DFT results

1. Zn2Ti3O8 (C2/m): DFT-r2SCAN electron mass (along b) 1.1 m_e, electron mass (at 23° from the normal to the ab plane) 1.5 m_e, electron mass (at 23° from a) 4.7 m_e
2. BaSr2(BO3)2 (C2/m): DFT-r2SCAN electron mass (along b) 0.53 m_e, electron mass (at 2° from the normal to the ab plane) 0.57 m_e, electron mass (at 2° from a) 1.3 m_e
3. NiPdTeO6 (P42nm): r²SCAN+U electron mass (in the ab plane) 0.61 m_e, electron mass (along c) 1.9 m_e
4. Pb2ZnTeO6 (C2/m): DFT-r2SCAN electron mass (along b) 0.46 m_e, electron mass (at 4° from the normal to the bc plane) 0.53 m_e, electron mass (at 4° from c) 0.65 m_e
5. Ba4PuCl10 (I4/m): r²SCAN+rVV10 electron mass (in the ab plane) 1.1 m_e, electron mass (along c) 0.76 m_e
6. LiGa4I5 (I4): r²SCAN+rVV10 electron mass (in the ab plane) 0.38 m_e, electron mass (along c) 0.28 m_e
7. Cu2Fe3Sb(PO4)6 (P1): r²SCAN+U electron mass (at 20° from the normal to the ac plane) 11 m_e, electron mass (at 9° from a) 18 m_e
8. brownmillerite Ca2FeGaO5: r²SCAN+U electron mass (along a) 13 m_e, electron mass (along c) 24 m_e
9. Sr2CuGaO3S (P4/nmm): DFT-r2SCAN electron mass (in the ab plane) 0.28 m_e, electron mass (along c) 0.47 m_e
10. YBiO3 (C2/c): DFT-r2SCAN electron mass (at 10° from [10−1]) 0.49 m_e, electron mass (along b) 0.77 m_e, electron mass (at 9° from [101]) 0.99 m_e
11. LaAg5Cl8 (I-4): DFT-r2SCAN electron mass (in the ab plane) 0.38 m_e, electron mass (along c) 0.34 m_e
12. AlS (C2/m): r²SCAN+rVV10 electron mass (along b) 0.56 m_e, electron mass (at 11° from [10−1]) 0.60 m_e, electron mass (at 26° from [101]) 1.3 m_e
13. Cs3AcAs2O6 (P-3m1): DFT-r2SCAN electron mass (in the ab plane) 1.5 m_e, electron mass (along c) 5.1 m_e
14. AgPO3 (Pnma): DFT-r2SCAN electron mass (along b) 0.39 m_e, electron mass (along a) 0.77 m_e, electron mass (along c) 0.83 m_e
15. K3Li2IO6 (C2/m): DFT-r2SCAN electron mass (at 8° from the normal to the ab plane) 0.53 m_e, electron mass (along b) 0.55 m_e, electron mass (at 8° from a) 0.67 m_e
16. Ba3WO6 (P21/c): DFT-r2SCAN electron mass (along b) 0.65 m_e, electron mass (at 16° from a) 0.71 m_e, electron mass (at 16° from the normal to the ab plane) 1.4 m_e
17. K3AgU3S8 (R-3m): r²SCAN+rVV10 electron mass (in the ab plane) 3.2 m_e
18. Eu2TeBr2 (R-3m): r²SCAN+rVV10 electron mass (in the ab plane) 0.42 m_e, electron mass (along c) 1.5 m_e
19. RaFeF6 (C2/m): r²SCAN+U electron mass (at 18° from a) 1.4 m_e, electron mass (along b) 5.5 m_e, electron mass (at 18° from the normal to the ab plane) 7.1 m_e
20. RbS2AtO8 (C2/m): DFT-r2SCAN electron mass (along b) 0.96 m_e, electron mass (at 7° from the normal to the ab plane) 29 m_e
21. Sr2Cu2GaAlO7 (Ima2): DFT-r2SCAN electron mass (along c) 2.5 m_e, electron mass (along b) 2.9 m_e
22. CsFeO4 (Pnma): r²SCAN+U electron mass (along b) 12 m_e, electron mass (along c) 14 m_e, electron mass (along a) 31 m_e
23. RaEuCuFeO5 (P4mm): r²SCAN+U electron mass (in the ab plane) 9.3 m_e
24. Sr5Ta4O15 (P-3m1): DFT-r2SCAN electron mass (in the ab plane) 0.85 m_e, electron mass (along c) 8.6 m_e